1. trigonal GaGeO₃ (space group P3̄1m, trigonal), free holes: r2SCAN+SOC Seebeck coefficient at 900 K and a carrier concentration of 1e+18 cm⁻³ 756 μV K⁻¹, Seebeck coefficient at 900 K and a carrier concentration of 1e+19 cm⁻³ 558 μV K⁻¹, Seebeck coefficient at 900 K and a carrier concentration of 1e+20 cm⁻³ 362 μV K⁻¹, Seebeck coefficient at 900 K and a carrier concentration of 1e+21 cm⁻³ 177 μV K⁻¹
2. monoclinic UO₂(H₂AsO₄)₂·H₂O (space group C2/c, monoclinic), electron carriers: HSE06+SOC (remark: The electrons are so heavy that they may hop rather than move in bands, which the calculation assumes) Seebeck coefficient at 900 K and a carrier concentration of 1e+18 cm⁻³ -825 μV K⁻¹, Seebeck coefficient at 900 K and a carrier concentration of 1e+19 cm⁻³ -627 μV K⁻¹, Seebeck coefficient at 900 K and a carrier concentration of 1e+20 cm⁻³ -428 μV K⁻¹, Seebeck coefficient at 900 K and a carrier concentration of 1e+21 cm⁻³ -225 μV K⁻¹
3. orthorhombic InAsS₃ (space group Cmc2₁, orthorhombic), electron carriers: r2SCAN+SOC (remark: The undoped crystal's own electrons and holes change the coefficient by 10 μV/K or more up to 10¹⁸ per cm³ at 900 K, and the second set's often at heavier doping and lower temperature too. Those values hang on the gap, and on giving electrons and holes the same relaxation time. r2SCAN usually makes a gap too narrow. HSE06 gives these bands a gap of 1.48 eV) Seebeck coefficient at 900 K and a carrier concentration of 1e+18 cm⁻³ -599 μV K⁻¹, Seebeck coefficient at 900 K and a carrier concentration of 1e+19 cm⁻³ -420 μV K⁻¹, Seebeck coefficient at 900 K and a carrier concentration of 1e+20 cm⁻³ -233 μV K⁻¹, Seebeck coefficient at 900 K and a carrier concentration of 1e+21 cm⁻³ -100 μV K⁻¹
4. antiperovskite Sc₃AlC (space group Pm3̄m, cubic), free holes: r2SCAN+SOC (remark: The undoped crystal's own electrons and holes change the coefficient by 10 μV/K or more up to 10²⁰ per cm³ at 300 K, up to 10²¹ at 600 K and up to 10²¹ at 900 K, and the second set's often at heavier doping and lower temperature too. Those values, of which some even have their sign reversed, hang on the overlap, and on giving electrons and holes the same relaxation time. r2SCAN can close a real gap. HSE06 gives these bands no gap) Seebeck coefficient at 900 K and a carrier concentration of 1e+18 cm⁻³ -22 μV K⁻¹, Seebeck coefficient at 900 K and a carrier concentration of 1e+19 cm⁻³ -21 μV K⁻¹, Seebeck coefficient at 900 K and a carrier concentration of 1e+20 cm⁻³ -10 μV K⁻¹, Seebeck coefficient at 900 K and a carrier concentration of 1e+21 cm⁻³ 81 μV K⁻¹
5. orthorhombic LiLa₄AuO₈ (space group Cmmm, orthorhombic), electron carriers: HSE06+SOC Seebeck coefficient at 900 K and a carrier concentration of 1e+18 cm⁻³ -691 μV K⁻¹, Seebeck coefficient at 900 K and a carrier concentration of 1e+19 cm⁻³ -493 μV K⁻¹, Seebeck coefficient at 900 K and a carrier concentration of 1e+20 cm⁻³ -295 μV K⁻¹, Seebeck coefficient at 900 K and a carrier concentration of 1e+21 cm⁻³ -103 μV K⁻¹
6. GeRuSe (space group Pmn21), holes: r2SCAN+SOC (remark: The undoped crystal's own electrons and holes change the coefficient by 10 μV/K or more up to 10¹⁸ per cm³ at 600 K and up to 10²⁰ at 900 K, and the second set's often at heavier doping and lower temperature too. Those values, of which some even have their sign reversed, hang on the gap, and on giving electrons and holes the same relaxation time. r2SCAN usually makes a gap too narrow. HSE06 gives these bands a gap of 1.10 eV) Seebeck coefficient at 900 K and a carrier concentration of 1e+18 cm⁻³ -69 μV K⁻¹, Seebeck coefficient at 900 K and a carrier concentration of 1e+19 cm⁻³ 214 μV K⁻¹, Seebeck coefficient at 900 K and a carrier concentration of 1e+20 cm⁻³ 416 μV K⁻¹, Seebeck coefficient at 900 K and a carrier concentration of 1e+21 cm⁻³ 235 μV K⁻¹
7. monoclinic SrY₂F₈ (space group C2/m, monoclinic), free holes: HSE06+SOC (remark: The holes are so heavy that they may hop rather than move in bands, which the calculation assumes) Seebeck coefficient at 900 K and a carrier concentration of 1e+18 cm⁻³ 870 μV K⁻¹, Seebeck coefficient at 900 K and a carrier concentration of 1e+19 cm⁻³ 672 μV K⁻¹, Seebeck coefficient at 900 K and a carrier concentration of 1e+20 cm⁻³ 474 μV K⁻¹, Seebeck coefficient at 900 K and a carrier concentration of 1e+21 cm⁻³ 278 μV K⁻¹
8. rhombohedral ordered Mg₀.₇₅Zn₀.₂₅O (space group R3̄m, rhombohedral), electron carriers: HSE06+SOC Seebeck coefficient at 900 K and a carrier concentration of 1e+18 cm⁻³ -506 μV K⁻¹, Seebeck coefficient at 900 K and a carrier concentration of 1e+19 cm⁻³ -310 μV K⁻¹, Seebeck coefficient at 900 K and a carrier concentration of 1e+20 cm⁻³ -134 μV K⁻¹